At the DFT-r2SCAN level, NiIr₂Te₄ [Fd3̄m, no. 227] shows an unscreened plasma frequency of 1.70 eV, a Fermi-surface rms average of v_F of 3.05 ×10⁵ m/s and a ρ_0 × λ of 60.1 ×10⁻¹⁶ Ω m².
According to DFT-r2SCAN, Na₃BiHg₂O₆ [C2/m, no. 12] has an energy above hull (E_hull) of 33 meV per atom, a cohesive energy per atom of 3.08 eV atom⁻¹, a density ρ of 7.88 g cm⁻³ and an energy of formation including the spin-orbit interaction of -1.077 eV atom⁻¹.
According to DFT-r2SCAN, the (331) surface of ScZrRu2 [Fm-3m] has an electron work function of 3.78 eV.
At the DFT-r2SCAN level, VMoNi₄ [C2/m, no. 12] shows an imaginary part of the interband dielectric function at 0.5 eV of 48, an imaginary part of the interband dielectric function at 0.75 eV of 41, an imaginary part of the interband dielectric function at 1 eV of 38, an imaginary part of the interband dielectric function at 1.25 eV of 41, an imaginary part of the interband dielectric function at 1.5 eV of 39 and an imaginary part of the interband dielectric function at 2 eV of 35.
According to DFT-r2SCAN, Pt₃Se₄ [Fd3̄m, no. 227] has a L* of 79, an a* (CIELAB colour) of -5, a CIELAB b* of 8 and a chroma C* of 9.
At the DFT-PBEsol level, a neutral P-on-As antisite in Fr2AsP2 [Fmmm] (30-atom cell, from the pure elements) shows a formation energy E_f of -0.16 eV.
At the perturbation theory (r²SCAN) level, chalcopyrite MgSnAs₂ shows an ε_inf specified in the AMSET settings of 9.6.
According to a learned potential, a-Si₀.₉₅Al₀.₀₅O₁.₃₆N₀.₄₁ has a density ρ of 2.475 g cm⁻³, an atomic density of 74.346 atoms/nm³ and an average cation CN of 3.995.
According to DFT-r2SCAN, Nb5W [Cmmm] has a V/N of 17.6 Å3/atom.
At the DFT-PBEsol level, BWO [Aea2, no. 41] (-4.5% biaxial strain in the (001) plane) shows a ΔE vs. the undeformed cell of 35.15 meV per atom and a mean in-plane normal stress in the tension-positive convention of -9.669 GPa.
At the r²SCAN+rVV10 level, Ba₂ZnTeSe₅ [Cmc2₁, no. 36] shows an electron effective mass m_n* (density of states) of 1.1 m_0, an effective density of states at the conduction band edge at 300 K of 3e+19 cm⁻³, a ΔE to next CB of 0.46 eV, a m_h* of 0.95 m_0, a hole density-of-states effective mass of 1.0 m_0 and a 300 K effective density of valence-band states N_V of 2.5e+19 cm⁻³.
According to r²SCAN+rVV10, Mg₄CdTe₅ [I4̄, no. 82] has a density ρ of 4.19 g cm⁻³, a decomposition energy ΔE_d (compound minus competing phases) of 2 meV per atom and a cohesive energy per atom of 3.02 eV atom⁻¹.
At the DFT-r2SCAN level, WMn₂B₄ [Immm, no. 71] shows a tungsten 5d density of states at the Fermi energy per eV per tungsten atom of 0.46, a manganese 3d density of states at the Fermi energy per eV per manganese atom of 0.63 and a boron 2p density of states at the Fermi energy per eV per boron atom of 0.070.
At the DFT-r2SCAN level, Ra2SrSc2O6 [I4/mmm] shows a ΔE_f of -3.28 eV atom⁻¹.
According to DFT-r2SCAN, ZnSnF₄ [P1, no. 1] has a Zn-projected mean phonon frequency of 185 cm-1, a Sn-projected mean phonon frequency of 115 cm-1 and a F-projected mean phonon frequency of 261 cm-1.
According to r²SCAN+rVV10, Rb2Sc2As2O [I4/mmm] has a ratio of bulk modulus to shear modulus of 1.56, a longitudinal sound velocity v_L of 4.27 km s⁻¹, a transverse sound velocity of 2.51 km s⁻¹, a Debye sound velocity v_D of 2.78 km s⁻¹, a θ_D of 287 K and a κ_min of 0.62 W/(m·K).
At the r²SCAN + spin-orbit coupling level, AlBr3·6H2O [R-3c] shows a spin splitting of the valence band of 0.00 meV, a VB spin-splitting coefficient α of 0.00 eV Å, an energy separation of the spin-split conduction bands of 0.00 meV and a linear spin-splitting coefficient of the conduction band of 0.00 eV Å.
At the AM05 level, Ta₂IrAl₅ [C2/m, no. 12] shows a D(E) averaged from about 0.2 eV below to about 0.2 eV above E_F of 0.530 states/eV per atom.
According to DFT-r2SCAN, stannic sulfite [P2₁/c, no. 14] has an average on-site IFC (Sn) of 414 N/m, an average on-site IFC (S) of 662 N/m and an average on-site IFC (O) of 291 N/m.
According to r²SCAN+rVV10, C₂₄H₂₄N₂O₁₂ [P1̄, no. 2] has a mean Bader atomic volume of carbon of 8.8 Å3, a mean Bader atomic volume of hydrogen of 3.6 Å3, a mean Bader atomic volume of oxygen of 16.4 Å3 and a mean Bader atomic volume of nitrogen of 13.5 Å3.
At the DFT-r2SCAN level, Hf₃Co₂Ga₄ [P6̄, no. 174] shows a resistivity–mean free path product along the worst axis of 37.0 ×10⁻¹⁶ Ω m².
At the DFT-HSE06 level, C₁₇H₁₂FNO [P1̄, no. 2] shows a calculated energy gap of 3.51 eV.
At the DFT-r2SCAN level, potassium molybdate(VI) [C2/m, no. 12] shows a ΔE_f of -2.28 eV atom⁻¹. As measured, K2MoO4 (C2/m) has a formation enthalpy of -1498.7 kJ/mol (298 K).
At the DFT-HSE06 level, Dy2Zn(SO4)2(TeO3)2 [P-1] shows a high-frequency relative permittivity of 3.16, an index of refraction of 1.78, an optical birefringence of 0.095, an optical reflectivity at photon energies below E_g of 0.079 and an optical polarizability of 28.5 Å³ per formula unit.
At the r²SCAN+rVV10 level, R32 Ni3Se2(10-11) on R-3c InF3(11-20) (remark: this method failed a lab check: work of separation) shows a work of separation (WoS) of 0.63 J m⁻².
According to r²SCAN+rVV10 with HSE06 band edges, a N substitutional on Se in SrLaAsSe [R3m, no. 160] (in the growth that favours it most) has a defect formation energy at the valence band maximum (q = 0) of 1.72 eV and a defect formation energy at the valence band maximum (q = -1) of 1.76 eV.
At the DFT-r2SCAN level, Sr₂Mg₃Al [R3̄m, no. 166] shows a magnitude of the Mg quadrupole coupling constant of 1.01 MHz, a frequency of the uppermost Mg NQR line of 0.298 MHz, an aluminum electric field gradient (V_zz) of 1.13 ×10²¹ V/m², a η of the EFG at Al of 0.00, a magnitude of the Al quadrupole coupling constant of 4.02 MHz and a frequency of the uppermost Al NQR line of 1.21 MHz.
At the r²SCAN and r²SCAN+rVV10 level, MgCd₂ZnSe₄ [I4̄, no. 82] (remark: signs depend on the cell's orientation) shows an EO coefficient r63 of 2.87 pm/V, an EO coefficient r41 of 2.58 pm/V, an EO coefficient r51 of 0.14 pm/V and an EO coefficient r13 of 0.12 pm/V.
According to DFT-r2SCAN, Rh₂SnBi [P6̄m2, no. 187] has a L* of 78, an a* (CIELAB colour) of -1, a CIELAB b* of 11 and a chroma C* of 11.
At the r²SCAN+rVV10 level, C5H9N2O8Tm [C2221] shows a vibrational Helmholtz free energy at 50 K of 184 meV per atom, a vibrational Helmholtz free energy at 100 K of 183 meV per atom, a vibrational Helmholtz free energy at 200 K of 174 meV per atom, a vibrational Helmholtz free energy at 298 K of 161 meV per atom, a vibrational Helmholtz free energy at 600 K of 98 meV per atom and a vibrational Helmholtz free energy at 1000 K of -25 meV per atom.
According to DFT-r2SCAN, Ti₄O [Pmmm, no. 47] has a density ρ of 4.88 g cm⁻³, a decomposition energy ΔE_d (compound minus competing phases) of 16 meV per atom, a cohesive energy per atom of 5.52 eV atom⁻¹ and a DOS at the Fermi level of 0.66 per eV per atom.
At the DFT-r2SCAN level, ScNb2Pd9 [P4/mmm] shows a magnetization of 0.073 T and a spin polarization at the Fermi level of 74 %.